a-Se₀.₆₂Te₀.₂₂Ge₀.₁₆ / r²SCAN+rVV10 (remark: a learned potential made the glass) / mean Born charge (Ge) 2.45 e / mean Born charge (Se) -0.88 e / mean Born charge (Te) 0.70 e
amorphous Si76Sr24 oxide / r²SCAN+rVV10 (remark: a learned potential made the glass) / mean Born charge (O) -1.69 e / mean Born charge (Si) 3.14 e / mean Born charge (Sr) 2.40 e
amorphous hafnium scandium oxynitride (Hf₀.₅₂Sc₀.₄₈O₀.₇₀₄N₀.₇₀₄) / r²SCAN+rVV10 (remark: a learned potential made the glass) / mean Born charge (Hf) 4.69 e / mean Born charge (N) -3.28 e / mean Born charge (O) -2.70 e / mean Born charge (Sc) 3.73 e
a-In₀.₄₅Sn₀.₄W₀.₁₅O₁.₉₃ / r²SCAN+rVV10 (remark: a learned potential made the glass) / mean Born charge (In) 3.45 e / mean Born charge (O) -2.10 e / mean Born charge (Sn) 4.14 e / mean Born charge (W) 5.54 e
amorphous Ge34Te35Se31 / r²SCAN+rVV10 (remark: a learned potential made the glass) / mean Born charge (Ge) 2.24 e / mean Born charge (Se) -1.69 e / mean Born charge (Te) -0.70 e
a-Te₀.₄₄Ge₀.₂₆Se₀.₂₅As₀.₀₅ / r²SCAN+rVV10 (remark: a learned potential made the glass) / mean Born charge (As) 1.09 e / mean Born charge (Ge) 2.25 e / mean Born charge (Se) -1.59 e / mean Born charge (Te) -0.54 e
amorphous Si62Al26Li12 oxide / r²SCAN+rVV10 (remark: a learned potential made the glass) / mean Born charge (Al) 2.66 e / mean Born charge (Li) 1.07 e / mean Born charge (O) -1.65 e / mean Born charge (Si) 3.16 e
a-Hf₀.₆Zr₀.₂₈Al₀.₁₂O₁.₉₄ / r²SCAN+rVV10 (remark: a learned potential made the glass) / mean Born charge (Al) 3.09 e / mean Born charge (Hf) 5.02 e / mean Born charge (O) -2.48 e / mean Born charge (Zr) 5.09 e
amorphous Sn68In16Zn16 oxide / r²SCAN+rVV10 (remark: a learned potential made the glass) / mean Born charge (In) 3.35 e / mean Born charge (O) -2.09 e / mean Born charge (Sn) 4.08 e / mean Born charge (Zn) 2.22 e
amorphous silicon zirconium oxynitride (Si₀.₉Zr₀.₁O₀.₃₄₈N₁.₁₀₁) / r²SCAN+rVV10 (remark: a learned potential made the glass) / mean Born charge (N) -2.46 e / mean Born charge (O) -2.09 e / mean Born charge (Si) 3.33 e / mean Born charge (Zr) 4.44 e
a-Si₀.₃₇Al₀.₃₃La₀.₃O₁.₆₉ / r²SCAN+rVV10 (remark: a learned potential made the glass) / mean Born charge (Al) 2.73 e / mean Born charge (La) 3.95 e / mean Born charge (O) -1.93 e / mean Born charge (Si) 3.17 e
a-Si₀.₆₄Al₀.₂Ti₀.₁₆O₁.₉ / r²SCAN+rVV10 (remark: a learned potential made the glass) / mean Born charge (Al) 2.78 e / mean Born charge (O) -1.76 e / mean Born charge (Si) 3.38 e / mean Born charge (Ti) 3.82 e
a-Si₀.₇₄B₀.₂₁Zr₀.₀₅O₁.₉ / r²SCAN+rVV10 (remark: a learned potential made the glass; the cells have voids) / mean Born charge (B) 2.26 e / mean Born charge (O) -1.64 e / mean Born charge (Si) 3.26 e / mean Born charge (Zr) 4.03 e
a-Se₀.₅₁As₀.₃₄Ge₀.₁₅ / r²SCAN+rVV10 (remark: a learned potential made the glass) / mean Born charge (As) 0.89 e / mean Born charge (Ge) 2.35 e / mean Born charge (Se) -1.29 e
amorphous 42.9Al2O3·47.1MgO·10SiO2 / r²SCAN+rVV10 (remark: a learned potential made the glass) / mean Born charge (Al) 2.67 e / mean Born charge (Mg) 2.02 e / mean Born charge (O) -1.81 e / mean Born charge (Si) 3.07 e
a-Nb₀.₇Si₀.₂₂Ta₀.₀₈O₂.₃₉ / r²SCAN+rVV10 (remark: a learned potential made the glass; the cells have voids) / mean Born charge (Nb) 6.12 e / mean Born charge (O) -2.38 e / mean Born charge (Si) 4.05 e / mean Born charge (Ta) 6.16 e
a-Te₀.₅Se₀.₂₉Ge₀.₂₁ / r²SCAN+rVV10 (remark: a learned potential made the glass) / mean Born charge (Ge) 2.38 e / mean Born charge (Se) -1.51 e / mean Born charge (Te) -0.12 e
a-La₀.₆₁Si₀.₂Hf₀.₁₄Ta₀.₀₅O₁.₇₂ / r²SCAN+rVV10 (remark: a learned potential made the glass) / mean Born charge (Hf) 4.69 e / mean Born charge (La) 4.11 e / mean Born charge (O) -2.37 e / mean Born charge (Si) 3.19 e / mean Born charge (Ta) 5.36 e
amorphous Al52Ca35Si13 oxide / r²SCAN+rVV10 (remark: a learned potential made the glass) / mean Born charge (Al) 2.59 e / mean Born charge (Ca) 2.33 e / mean Born charge (O) -1.84 e / mean Born charge (Si) 3.02 e
a-Al₀.₉₁Si₀.₀₉O₁.₅₄ / r²SCAN+rVV10 (remark: a learned potential made the glass) / mean Born charge (Al) 2.79 e / mean Born charge (O) -1.83 e / mean Born charge (Si) 3.18 e
amorphous silicon-boron-nitrogen-hydrogen (15 at.% Si, 22 at.% B, 31 at.% N and 32 at.% H, mass density 1.967 g cm⁻³) / r²SCAN+rVV10 (remark: a learned potential made the glass) / mean Born charge (B) 1.73 e / mean Born charge (H) -0.36 e / mean Born charge (N) -2.16 e / mean Born charge (Si) 2.68 e
amorphous As47Te53 / r²SCAN+rVV10 (remark: a learned potential made the glass) / mean Born charge (As) 0.76 e / mean Born charge (Te) -0.68 e
amorphous Ta56Ti37Sc7 oxide / r²SCAN+rVV10 (remark: a learned potential made the glass) / mean Born charge (O) -2.54 e / mean Born charge (Sc) 4.09 e / mean Born charge (Ta) 6.31 e / mean Born charge (Ti) 5.05 e
a-Hf₀.₄₆Al₀.₃Si₀.₂₄O₁.₈₅ / r²SCAN+rVV10 (remark: a learned potential made the glass) / mean Born charge (Al) 2.95 e / mean Born charge (Hf) 4.66 e / mean Born charge (O) -2.07 e / mean Born charge (Si) 3.44 e